Computed values

formula & symmetry & system & functional & remark & result \\
\hline
MnNi3 & C2/m & - & r2SCAN & - & width of the hyperbolic region 0.00 eV; mean imaginary part of the interband dielectric function from 800 to 2500 nm 31 \\
Cu1 Ho1 S2 & Pnma & - & r2SCAN with HSE06 band edges & - & p-type Fermi-level pinning energy relative to the valence band maximum 0.39 eV; n-type pinning energy below the conduction band minimum 1.25 eV \\
Ir1 Mg1 O6 Sm2 & P2$_{1}$/c & - & r2SCAN & - & E$_{form}$ -2.8 eV per atom \\
Bi1 Sb2 Te3 & P-3m1 & - & r2SCAN+rVV10 & - & orbital-resolved DOS at E$_{F}$ for Bi 6s (eV⁻¹ per Bi atom) 0.00; orbital-resolved DOS at E$_{F}$ for Bi 6p (eV⁻¹ per Bi atom) 0.035; orbital-resolved DOS at E$_{F}$ for Sb 5s (eV⁻¹ per Sb atom) 0.002; orbital-resolved DOS at E$_{F}$ for Sb 5p (eV⁻¹ per Sb atom) 0.024; orbital-resolved DOS at E$_{F}$ for Te 5s (eV⁻¹ per Te atom) 0.004; orbital-resolved DOS at E$_{F}$ for Te 5p (eV⁻¹ per Te atom) 0.007 \\
Mg2 O4 Sn1 & Pbam & - & SevenNet-l3i5 (machine-learned potential) & - & E$_{form}$ -2.2 eV per atom \\
RbAgNpCl6 & P-31c & - & r2SCAN+U & - & rubidium 4p occupation number per atom 6.0; VBM-referenced center of mass of the occupied Rb 4p partial DOS -9.56 eV; silver 4d occupation number per atom 9.9; VBM-referenced center of mass of the occupied Ag 4d partial DOS -1.45 eV; neptunium 6d occupation number per atom 2.1; neptunium 5f occupation number per atom 3.8 \\
MgMnCo3O8 & C2 & neutral He interstitial, 26-atom cell, from the pure elements & N12 & doubtful: it includes the strain energy of another functional's geometry & E$_{form}$ 0.8 eV \\
hexagonal Ru$_{7}$B$_{3}$(10-10) on an orthorhombic PbCl$_{2}$(001) substrate & - & - & r2SCAN+rVV10 with HSE06 band edges & this method failed a lab check: a barrier's change between two metals on one substrate & Φ$_{Bn}$ 1.35 eV; Φ$_{Bp}$ 2.90 eV \\
Li2Ag4InGa & P4/mmm & - & r2SCAN & - & colour parameter L* 91; CIELAB red-green coordinate a* -4; CIE b* 43; chroma in the CIE L*a*b* colour space 43 \\
Ba3 In4 Sn2 & C2/m & - & r2SCAN & - & imaginary part of the interband dielectric function at 3 eV 13; imaginary part of the interband dielectric function at 5 eV 5.8 \\
U2O2Cl5 & Cmmm & - & r2SCAN & - & DOS(E$_{F}$) (with SOC) 0.45 per eV per atom \\
Bi1 Sn4 Te7 & P-3m1 & - & r2SCAN+rVV10 & - & average Bader volume per Bi atom 26.8 Å^3; average Bader volume per Sn atom 24.3 Å^3; average Bader volume per Te atom 37.9 Å^3 \\
Ag5 Ge1 Te6 & C2/m & - & r2SCAN+rVV10 & - & EFG V$_{zz}$ (Ge) 0.78 ×10²¹ V/m²; EFG asymmetry (Ge) 0.50; modulus of the germanium nuclear quadrupole coupling e²Qq/h 3.68 MHz; highest nuclear quadrupole resonance frequency of germanium 0.601 MHz \\
Cd1 Sb2 Sn1 & I-42d & - & r2SCAN + SOC & The undoped crystal's own electrons and holes change the coefficient by 10 μV/K or more up to 10¹⁹ per cm³ at 300 K, up to 10¹⁹ at 600 K and up to 10²⁰ at 900 K, and the second set's often at heavier doping and lower temperature too. Those values, of which some even have their sign reversed, hang on the gap, and on giving electrons and holes the same relaxation time. r2SCAN usually makes a gap too narrow & intrinsic Seebeck coefficient at 300 K -69 μV K⁻¹; intrinsic Seebeck coefficient at 600 K -87 μV K⁻¹; intrinsic Seebeck coefficient at 900 K -113 μV K⁻¹ \\
Fe1 O6 Ta2 & P2 & - & r2SCAN+U & - & E$_{form}$ -2.9 eV per atom \\
B2 Rh2 Y1 & I4/mmm & - & r2SCAN & - & shear modulus 98.8 GPa; modulus of elasticity 236 GPa; Poisson's ratio ν 0.19; density ρ 7.65 g/cm^3; incompressibility K 115 GPa; A^U 0.98 \\